Calculated properties

1. AlPS$_4$(001) surface (space group P222), terminated by 2 S over AlP and 2 S, from the bulk band edges: r²SCAN+rVV10 surface electron affinity (EA) 3.50 eV
2. Sn2Ge3C (space group Imm2), (100) surface, 9.7 Å film: MS0 surface electron affinity (EA) 4.43 eV
3. SrZnSbF (space group P4/nmm), (102) surface, ending in ZnF over Sb, from the bulk band edges: r2SCAN surface electron affinity (EA) 3.42 eV
4. CuGeO$_3$(11$\bar{2}$0) surface (space group R$\bar{3}$), terminated by O over O and Ge, from the bulk band edges: r2SCAN surface electron affinity (EA) 5.64 eV
5. Bi$_{12}$SnO$_{20}$(310) surface (space group I23), terminated by Bi (out of Bi$_2$O$_4$) over half a plane of O, O, 2 O, half a plane of O, BiO$_4$ (out of Bi$_2$O$_4$) and Bi$_2$O, from the bulk band edges: r2SCAN surface electron affinity (EA) 2.48 eV
6. sillenite-type Bi$_{12}$SiO$_{20}$(110) surface, terminated by Bi over 3 O, from the bulk band edges: HSE06 surface electron affinity (EA) 2.52 eV
7. PbBrI(110) surface (space group Pnma), 10.0 Å film: PBEsol surface electron affinity (EA) 3.51 eV
8. Sb$_2$S$_2$Te, 2D slab, two layers, turned 180°, S over S: HSE06+D3 electron affinity (EA) 4.71 eV
9. MgSe$_2$(001) surface (space group C2/m), 9.7 Å film: HSE06 surface electron affinity (EA) 4.22 eV
10. Rb$_3$TiF$_7$(100) surface (space group P4/mbm), terminated by Rb over F, from the bulk band edges: r2SCAN surface electron affinity (EA) 2.72 eV
11. Ga$_2$Al$_2$BAs$_5$(11$\bar{2}$0) surface (space group R3m), 3.9 Å film: HISS surface electron affinity (EA) 3.59 eV
12. ordered Hf$_{0.5}$Zr$_{0.5}$O$_2$(110) surface (space group I4$_1$md), terminated by 2 O over HfZr, from the bulk band edges: r2SCAN surface electron affinity (EA) 3.51 eV